{"compound": "SrZr2F10", "space_group": "C2/c", "system": "n-type carriers", "method": "r2SCAN with spin–orbit coupling", "Seebeck coefficient at 300 K (doping 1e+18 per cm³) [μV/K]": -677, "Seebeck coefficient at 300 K (doping 1e+19 per cm³) [μV/K]": -479, "Seebeck coefficient at 300 K (doping 1e+20 per cm³) [μV/K]": -281, "Seebeck coefficient at 300 K (doping 1e+21 per cm³) [μV/K]": -92}
{"compound": "Tl2TiO3", "space_group": "Pnma", "system": "n-type carriers", "method": "HSE06 with spin–orbit coupling", "Seebeck coefficient at 300 K (doping 1e+18 per cm³) [μV/K]": -389, "Seebeck coefficient at 300 K (doping 1e+19 per cm³) [μV/K]": -200, "Seebeck coefficient at 300 K (doping 1e+20 per cm³) [μV/K]": -70, "Seebeck coefficient at 300 K (doping 1e+21 per cm³) [μV/K]": -32}
{"compound": "ThNF", "space_group": "R-3m", "system": "holes", "method": "r2SCAN with spin–orbit coupling", "Seebeck coefficient at 300 K (doping 1e+18 per cm³) [μV/K]": 644, "Seebeck coefficient at 300 K (doping 1e+19 per cm³) [μV/K]": 446, "Seebeck coefficient at 300 K (doping 1e+20 per cm³) [μV/K]": 248, "Seebeck coefficient at 300 K (doping 1e+21 per cm³) [μV/K]": 65}
{"compound": "CaRu2P2", "space_group": "I4/mmm", "system": "electrons", "method": "r2SCAN with spin–orbit coupling", "remark": "The undoped crystal's own electrons and holes change the coefficient by 10 μV/K or more up to 10²¹ per cm³ at 300 K, up to 10²¹ at 600 K and up to 10²¹ at 900 K, and the second set's often at heavier doping and lower temperature too. Those values hang on the overlap, and on giving electrons and holes the same relaxation time. r2SCAN can close a real gap. HSE06 gives these bands no gap", "Seebeck coefficient at 300 K (doping 1e+18 per cm³) [μV/K]": -1, "Seebeck coefficient at 300 K (doping 1e+19 per cm³) [μV/K]": -1, "Seebeck coefficient at 300 K (doping 1e+20 per cm³) [μV/K]": -1, "Seebeck coefficient at 300 K (doping 1e+21 per cm³) [μV/K]": -1}
{"compound": "ScTaIr2Sb2", "space_group": "Pmn21", "system": "n-type carriers", "method": "HSE06 with spin–orbit coupling", "Seebeck coefficient at 300 K (doping 1e+18 per cm³) [μV/K]": -430, "Seebeck coefficient at 300 K (doping 1e+19 per cm³) [μV/K]": -238, "Seebeck coefficient at 300 K (doping 1e+20 per cm³) [μV/K]": -89, "Seebeck coefficient at 300 K (doping 1e+21 per cm³) [μV/K]": -29}
{"compound": "1:2 ordered perovskite Ba3CaNb2O9", "system": "hole carriers", "method": "HSE06 with spin–orbit coupling", "Seebeck coefficient at 300 K (doping 1e+18 per cm³) [μV/K]": 750, "Seebeck coefficient at 300 K (doping 1e+19 per cm³) [μV/K]": 552, "Seebeck coefficient at 300 K (doping 1e+20 per cm³) [μV/K]": 355, "Seebeck coefficient at 300 K (doping 1e+21 per cm³) [μV/K]": 165}
{"compound": "CsPdCl3", "space_group": "Ibam", "system": "holes", "method": "HSE06 with spin–orbit coupling", "remark": "The holes are so heavy that they may hop rather than move in bands, which the calculation assumes", "Seebeck coefficient at 300 K (doping 1e+18 per cm³) [μV/K]": 692, "Seebeck coefficient at 300 K (doping 1e+19 per cm³) [μV/K]": 494, "Seebeck coefficient at 300 K (doping 1e+20 per cm³) [μV/K]": 298, "Seebeck coefficient at 300 K (doping 1e+21 per cm³) [μV/K]": 113}
{"compound": "27R-SiC", "system": "hole carriers", "method": "HSE06 with spin–orbit coupling", "Seebeck coefficient at 300 K (doping 1e+18 per cm³) [μV/K]": 586, "Seebeck coefficient at 300 K (doping 1e+19 per cm³) [μV/K]": 388, "Seebeck coefficient at 300 K (doping 1e+20 per cm³) [μV/K]": 196}